When Ba3PtSe2 (Immm, no. 71) is calculated with r²SCAN+rVV10, the max. phonon frequency is 166 cm⁻¹, the frequency of the highest longitudinal optical (LO) mode at the Γ point is 166 cm⁻¹, the ⟨ωph⟩ is 89 cm⁻¹, the Debye temperature from the mean phonon frequency is 170 K, the largest gap in the phonon spectrum is 0 cm⁻¹ and the zero-point energy is 16.5 meV per atom.

When NiRhZnIn (F-43m, no. 216) is calculated with r2SCAN, the optical absorption per unit volume of a small spherical particle in water between 400 and 700 nm is 24 μm²/μm³ and the optical absorption per unit volume of a small spherical particle in water between 700 and 1350 nm is 7.1 μm²/μm³.

When Ni3CoO7 (P-1, no. 2) is calculated with r2SCAN, the theoretical density is 5.97 g/cm3, the cohesive energy per atom is 4.49 eV/atom and the N(EF) is 0.32 per eV per atom.

When Mg2Zr6CN7 (Fm-3m) is calculated with r2SCAN, the difference in %R between polarizations (λ = 555 nm) is 0 points.

When the (11-20) SrTiO3 surface (R-3, no. 148) (d_slab = 8.0 Å) is calculated with HSE06, the avg. NN distance rNN is 1.950 Å, the slab thickness d between the centres of the outermost atoms is 7.537 Å and the shortest interatomic distance is 1.756 Å.

We ran r2SCAN on HfFe3B2 (P6/mmm, no. 191) and found that its computed SOC-corrected band gap is 0.00 eV.

When La2SnSe (Cmcm, no. 63) is calculated with r²SCAN+rVV10, the volume per atom is 30 Å³ per atom.

When Li6Be3(BO3)4 (P-1, no. 2) is calculated with HSE06, the computed direct band gap is 7.63 eV and the computed SOC-corrected band gap is 7.46 eV.

We ran r²SCAN + SOC on electrons in CuCoPtS4 (Imma) (remark: The undoped crystal's own electrons and holes change the coefficient by 10 μV/K or more up to 10¹⁸ per cm³ at 600 K and up to 10¹⁹ at 900 K, and the second set's often at heavier doping and lower temperature too. Those values hang on the gap, and on giving electrons and holes the same relaxation time. r2SCAN usually makes a gap too narrow. HSE06 gives these bands a gap of 1.16 eV) and found that its thermoelectric power (TEP) at 300 K with doping of 1e+18 per cubic centimetre is -585 μV/K, its thermoelectric power (TEP) at 300 K with doping of 1e+19 per cubic centimetre is -389 μV/K, its thermoelectric power (TEP) at 300 K with doping of 1e+20 per cubic centimetre is -209 μV/K and its thermoelectric power (TEP) at 300 K with doping of 1e+21 per cubic centimetre is -87 μV/K.

When a-Si0.94B0.06O0.251N1.146 is calculated with r²SCAN+rVV10 (remark: a learned potential made the glass; this method failed its lab check; its conductivities tend to be low), the Allen-Feldman thermal conductivity at 100 K is 0.487 W m⁻¹ K⁻¹, the Allen-Feldman thermal conductivity at 150 K is 0.794 W m⁻¹ K⁻¹, the Allen-Feldman thermal conductivity at 200 K is 1.04 W m⁻¹ K⁻¹, the Allen-Feldman thermal conductivity at 250 K is 1.22 W m⁻¹ K⁻¹, the Allen-Feldman thermal conductivity at 400 K is 1.55 W m⁻¹ K⁻¹ and the Allen-Feldman thermal conductivity at 500 K is 1.67 W m⁻¹ K⁻¹.

We ran r²SCAN+rVV10 on a film of CuAu-type NbIr(110) on orthorhombic BaPdS2(110) (remark: this method failed a lab check: work of separation) and found that its ideal work of separation is 2.51 J/m².

We ran HSE06 on Ta2Nb2CN (P-3m1) and found that its volume per atom is 14 Å³ per atom.

When Ca4AgGeN2 (Amm2, no. 38) is calculated with LDA (remark: doubtful: it includes the strain energy of another functional's geometry), the heat of formation is -1.0 eV/atom.

We ran r2SCAN on InS (I4/mmm, no. 139) and found that its computed energy band gap is 0.2 eV. Experiment gives InS (β, orthorhombic, Pnnm) a band gap of 2.07 eV (indirect).

We ran r2SCAN on Y5PSe4 (I4/mmm, no. 139) and found that its Y–P nearest-neighbor distance is 2.71 Å and its Y–Se nearest-neighbor distance is 2.87 Å.

When ScRu2IrC (P4/mmm, no. 123) is calculated with r2SCAN, the volume per atom is 13 Å³ per atom.

When Na6CrS4 (P63mc, no. 186) (FM state) is calculated with PBEsol, the volume per atom is 21 Å³ per atom.

We ran r²SCAN+rVV10 on CrNb2S6 (C2/m) and found that its root-mean-square displacement of Cr along one axis at 0 K is 0.044 Å, its root-mean-square displacement of Nb along one axis at 0 K is 0.044 Å and its root-mean-square displacement of S along one axis at 0 K is 0.049 Å.

When Cs2EuP2O7 (C2/c, no. 15) is calculated with r2SCAN, the energy separation to the next valence band of the same spin is 0.00 eV.

When NdMnO4 (I41/amd, no. 141) (temperature: 300) is calculated with Boltzmann equation in PET-OMat, on a structure that the potential relaxed and DFT didn't (remark: without scattering by spins), the κph,b (300 K, MLIP + BTE) is 5.55 W m⁻¹ K⁻¹ and the lattice thermal conductivity along the c axis at 300 K (BTE, MLIP) is 9.27 W m⁻¹ K⁻¹.

We ran PBEsol on CsRbLa2O4 (P-6m2, no. 187) and found that its CBM effective mass is 0.63 m_e.

When Y3ZnIn3Ge2 (P-62m, no. 189) is calculated with r2SCAN, the volume per atom is 22 Å³ per atom.

When Lu3Ga5O12 (Ia-3d) is calculated with r²SCAN + SOC, the valence-band spin splitting is 0.00 meV, the linear spin-splitting coefficient for holes is 0.00 eV Å, the spin-splitting energy ΔE (CB) is 0.00 meV and the conduction-band spin-splitting constant α is 0.00 eV Å.

When Y3GaC (Pm-3m, no. 221) is calculated with r2SCAN, the interband imaginary permittivity ε″ at 3 eV is 16 and the interband imaginary permittivity ε″ at 5 eV is 7.3.